With MACE-MPA-0+D3(BJ) (machine-learned potential), we obtain for cubic CaSc2O4 (space group Fd-3m, cubic) (remark: without LO-TO splitting) a highest optical phonon frequency at Γ of 607 cm^-1.

With MACE-MPA-0 (machine-learned potential), we obtain for orthorhombic ZrTaNb2N4 (space group Pmm2, orthorhombic) (remark: without LO-TO splitting) a highest optical phonon frequency at Γ of 637 cm^-1.

With PET-OMat-S (machine-learned potential), we obtain for rhombohedral GeSi6C (space group R3m, rhombohedral) (under uniaxial strain of +1.6% in the [1-100] direction) (remark: without LO-TO splitting) a highest optical phonon frequency at Γ of 729 cm^-1.

With r2SCAN meta-GGA, we obtain for BaSrIr2Ge6 (space group Amm2) (remark: without LO-TO splitting) a highest optical phonon frequency at Γ of 238 cm^-1.

Calculations on cubic MnCo2Al (space group Fm-3m, cubic) ((001) in-plane biaxial strain of -0.8%) with HSE06 hybrid DFT (remark: doubtful; without LO-TO splitting) yield a highest optical phonon frequency at Γ of 295 cm^-1.

With r2SCAN meta-GGA, we obtain for cubic Cs2LiIr(CN)6 (space group Fm-3m, cubic) (remark: has imaginary modes; without LO-TO splitting) a highest optical phonon frequency at Γ of 2243 cm^-1.

With r2SCAN meta-GGA, we obtain for orthorhombic CdPtSn2O6 (space group Cmmm, orthorhombic) (remark: without LO-TO splitting) a highest optical phonon frequency at Γ of 727 cm^-1.

With r2SCAN meta-GGA, we obtain for triclinic ordered ScTe0.5Se1.5 (space group P1, triclinic) ((010) in-plane biaxial strain of -4.5%) (remark: without LO-TO splitting) a highest optical phonon frequency at Γ of 297 cm^-1.

Calculations on B1 ZrN with r2SCAN meta-GGA (remark: without LO-TO splitting) yield a highest optical phonon frequency at Γ of 489 cm^-1.

Calculations on rhombohedral CdMn2TiO6 (space group R3, rhombohedral) (cell parameters taken from CdMn2SnO6) with HSE06 hybrid DFT (remark: without LO-TO splitting) yield a highest optical phonon frequency at Γ of 642 cm^-1.

With r2SCAN+rVV10, we obtain for tetragonal CsCd4P3 (space group P4/mmm, tetragonal) (remark: without LO-TO splitting) a highest optical phonon frequency at Γ of 272 cm^-1.